DFT results

[PBEsol+DMFT] Ti4NbCo5 [P4/mmm], at 3 GPa: linear specific heat coefficient γ = 50.61 mJ/(mol K²)